Computed values

Task: estimate the r2SCAN+rVV10 result for orthorhombic HfSi2 (010) covered by rutile RuO2 (100).
Answer: separation work 4.08 J m-2, smallest cross-interface atomic separation 1.73 angstrom and contact potential difference Φ(RuO2) − Φ(HfSi2) 1.35 eV

Task: estimate the r2SCAN+rVV10 result for orthorhombic BeSiN2 (100) covered by cubic TiN (100) (remark: this method failed a lab check: work of separation).
Answer: separation work 1.96 J m-2

Q: What does r2SCAN+rVV10 give for tetragonal Rb2CaH4 (001) covered by ferroelectric orthorhombic ZrO2 (100)?
A: The separation work is 0.530 J m-2, the smallest cross-interface atomic separation is 1.97 angstrom and the potential step due to the interface dipole is 2.55 eV.

Task: estimate the r2SCAN+rVV10 result for cubic Si (110) covered by antiperovskite Na3OCl (110).
Answer: separation work 0.990 J m-2, smallest cross-interface atomic separation 1.60 angstrom and potential step due to the interface dipole -2.49 eV

Q: What does r2SCAN+rVV10 give for a W (110)/ZrO2 (210) (polar orthorhombic hafnia type) stack (remark: this method failed a lab check: a work of adhesion's change between two substrates)?
A: The ideal work of separation (W_sep) is 1.75 J m-2, the adhesion energy W_ad (capped at twice the metal's surface energy) is 1.75 J m-2 and the contact angle is 123 °.

Q: What does r2SCAN+rVV10 give for Pnma NiSi(011) on Pmn21 Cu2HgSiS4(010), fit 2 (remark: this method failed a lab check: work of separation)?
A: The separation work is 1.05 J m-2.

Q: What does r2SCAN+rVV10 give for a TiAl (101)/Ca-terminated orthorhombic perovskite-structured CaZrO3 (010) stack (remark: this method failed a lab check: a work of adhesion's change between two substrates)?
A: The ideal work of separation (W_sep) is 1.37 J m-2, the adhesion energy W_ad (capped at twice the metal's surface energy) is 1.37 J m-2 and the contact angle is 109 °.

Task: estimate the r2SCAN+rVV10 result for cubic LaPd3 (111) covered by CsCl-type HoHg (111).
Answer: separation work 2.30 J m-2, smallest cross-interface atomic separation 2.68 angstrom and contact potential difference Φ(HoHg) − Φ(LaPd3) -0.93 eV

Q: What does r2SCAN+rVV10 give for tetragonal GeO2 (100) covered by tetragonal SnO2 (110)?
A: The separation work is 1.39 J m-2, the smallest cross-interface atomic separation is 1.83 angstrom and the potential step due to the interface dipole is -0.38 eV.

Task: estimate the r2SCAN+rVV10 result for trigonal Te (10-10) covered by α-Ta (110) (remark: this method failed a lab check: work of separation).
Answer: separation work 3.10 J m-2

Task: estimate the r2SCAN+rVV10 result for TiSi2 (001) (Cmcm) covered by cubic NbN (100), fit 2.
Answer: separation work 1.86 J m-2, smallest cross-interface atomic separation 2.16 angstrom and contact potential difference Φ(NbN) − Φ(TiSi2) -1.34 eV

Task: estimate the r2SCAN+rVV10 result for cubic Pd16S7 (110) covered by face-centered cubic Ag (111).
Answer: separation work 2.26 J m-2 and smallest cross-interface atomic separation 2.59 angstrom